## Hf$_{2}$Te$_{6}$Ti (space group R-3), two-dimensional structure, 2-layer slab
HISS results
remark: doubtful: the k-mesh, or the interpolation on it, may be too coarse
N(E) within ~0.2 eV of E$_{F}$: 0.104 states/eV per atom

## Ca$_{6}$K$_{2}$O$_{15}$Si$_{4}$ (space group P2/c), Si$_{\mathrm{i}}$
hybrid DFT (HSE06) results
transition level ε(+4/+2) measured from the VBM: 2.35 eV
transition level ε(+4/+2) measured down from the CBM: 4.31 eV
transition level ε(+2/0) measured from the VBM: 4.41 eV
transition level ε(+2/0) measured down from the CBM: 2.25 eV
transition level ε(0/-2) measured from the VBM: 4.70 eV
transition level ε(0/-2) measured down from the CBM: 1.96 eV

## Nb$_{3}$O$_{24}$Sc$_{11}$ (space group P1), Sc$_{\mathrm{i}}$, growth conditions most conducive to defect formation
r2SCAN with HSE06 band edges results
midgap formation energy: -0.13 eV

## Al6Ge5 (space group R-3c), Sb on Ge's site, site 12c at 0 0 0.14, in the growth that favours it most
r2SCAN with HSE06 band edges results
defect formation energy of the +1 charge state for E$_{F}$ at the valence band edge: 0.11 eV
defect formation energy of the 0 charge state for E$_{F}$ at the valence band edge: 0.93 eV

## As$_{2}$GaIn$_{2}$P (space group Cm)
PET-OMAD-S (machine-learned potential) results
shear modulus (VRH average): 29.63 GPa
E$_{Hill}$: 76.35 GPa
Poisson's ratio (Voigt–Reuss–Hill average): 0.288
Vickers hardness H$_{V}$ from an empirical formula: 4.474 GPa
aggregate compressional wave velocity V$_{P}$: 4.360 km s⁻¹
S-wave velocity of the polycrystalline material: 2.377 km s⁻¹

## YScZr2 (space group Amm2)
DFT (r2SCAN) results
ħω_p: 3.28 eV
Fermi velocity v$_{F}$ (rms): 3.38 ×10⁵ m/s
interconnect figure of merit ρλ: 16.2 ×10⁻¹⁶ Ω m²
lowest plasma frequency ω$_{p}$: 2.97 eV
max. plasma freq.: 3.59 eV
electrical resistivity times electron mean free path (ρ·λ) for transport along the best axis: 12.2 ×10⁻¹⁶ Ω m²

## SiTa$_{2}$ (space group Pnma), Si$_{\mathrm{Ta}}^{0}$ (9-fold site), 24 atoms/cell
revTPSS results
N(E) within ~0.4 eV of E$_{F}$: 0.372 states/eV per atom

## BiTeBr on BiTeI
r2SCAN+rVV10 results
interfacial binding energy (E$_{b}$): 9.50 meV Å⁻²
interlayer distance: 3.561 Å

## ZrTiGe (space group P-62m)
DFT (r2SCAN) results
interband ε$_{2}$ at 0.5 eV: 50
interband ε$_{2}$ at 0.75 eV: 30
interband ε$_{2}$ at 1 eV: 26
interband ε$_{2}$ at 1.25 eV: 33
interband ε$_{2}$ at 1.5 eV: 38
interband ε$_{2}$ at 2 eV: 17

## Ag2CuPtO4 (space group P2/m), at 300 K
DFT (r2SCAN) results
lattice thermal conductivity κ$_{L}$ in the a direction: 4.5 W m-1 K-1
b-axis lattice thermal conductivity: 6.5 W m-1 K-1
κ$_{L}$,c: 2.2 W m-1 K-1

## BiO$_{3}$Sc (space group Pnma), V$_{\mathrm{Bi}}$, 4c position, (x, y, z) = (0.11, 0.25, 0.19), growth chemical potentials minimizing the defect's E$_{form}$
r2SCAN with HSE06 band edges results
remark: The perfect crystal gains by a distortion that a defect or a carrier set off in another calculation, so it is probably unstable at 0 K, and these numbers are for the undistorted form
defect formation energy of the +1 charge state for E$_{F}$ at the valence band edge: 4.18 eV
defect formation energy of the 0 charge state for E$_{F}$ at the valence band edge: 4.75 eV
defect formation energy of the -2 charge state for E$_{F}$ at the valence band edge: 5.92 eV
defect formation energy of the -3 charge state for E$_{F}$ at the valence band edge: 6.92 eV

## C$_{4}$MoV$_{3}$ (space group P4/mmm), same cell size and shape as V$_{3}$CrC$_{4}$
MACE-MPA-0 (machine-learned potential) results
shear modulus (VRH average): 224.0 GPa
E$_{Hill}$: 575.4 GPa
elastic stiffness c11: 746.1 GPa
elastic stiffness c12: 382.4 GPa
elastic stiffness c13: 214.6 GPa
elastic stiffness c33: 892.7 GPa

## La3Mg2 (space group I4/mmm)
DFT (r2SCAN) results
N_5d(E$_{F}$) of La in states/(eV·La atom): 1.16
N_4f(E$_{F}$) of La in states/(eV·La atom): 0.12

## TaTi$_{2}$W$_{3}$ (space group Amm2)
PET-OMAD-S (machine-learned potential) results
remark: without LO-TO splitting
highest optical phonon frequency at Γ: 252 cm-1

## H$_{5}$K$_{4}$O$_{16}$PS$_{3}$ (space group P1)
DFT (r2SCAN) results
elastic constant C$_{45}$: -2.7 GPa
elastic constant C$_{46}$: -0.9 GPa
elastic constant C$_{56}$: 0.3 GPa

## Zr2TiSnO8 (space group P2)
DFT (r2SCAN) results
remark: signs depend on the cell's orientation
piezoelectric constant e$_{14}$: 0.84 C/m²
piezoelectric constant e$_{16}$: -1.09 C/m²
piezoelectric constant e$_{21}$: -0.42 C/m²
piezoelectric constant e$_{22}$: -0.73 C/m²
piezoelectric constant e$_{23}$: -0.46 C/m²
piezoelectric constant e$_{25}$: 0.51 C/m²

## CuPdPtS4 (space group Imma)
DFT (r2SCAN) results
size of the spin moment per palladium atom with spin-orbit interaction included: 0.27 μ_B

## CaMg2S3 (space group P-3m1), at 300 K
DFT (r2SCAN) results
ω at 50% κ$_{ph}$ accumulation (100 nm grains): 142 cm-1
ω at 90% κ$_{ph}$ accumulation (100 nm grains): 255 cm-1

## Co$_{3}$Cu$_{2}$In$_{2}$Ni (space group Fmmm)
DFT (r2SCAN) results
cell volume per atom: 13 Å³ per atom

## LaRu$_{2}$(100) (Fd-3m) on In(110) (I4/mmm)
r2SCAN+rVV10 results
separation work: 2.46 J m-2
shortest distance across the interface: 2.71 Å
contact potential difference Φ(LaRu$_{2}$) − Φ(In): -0.29 eV

## C12H14N2O2 (space group P-1)
r2SCAN+rVV10 shifted to the HSE06 gap results
calculated absorption onset relative to the band gap: 0.05 eV
direct absorption edge (α = 10 μm⁻¹): 3.08 eV
direct absorption coefficient at 589 nm: 0.00 per μm
ideal solar cell efficiency η (thickness L = 0.5 μm, direct absorption): 5.1 %

## PdZr$_{2}$ (space group I4/mcm)
DFT (r2SCAN) results
calculated E$_{g}$: 0.0 eV

## CuGa$_{4}$ (space group P3$_{1}$21)
r2SCAN+rVV10 results
N(E) within ~0.4 eV of E$_{F}$: 0.320 states/eV per atom

## Cl$_{2}$Se$_{2}$Y (space group C2/m)
hybrid DFT (HSE06) results
calculated E$_{g}$: 1.6 eV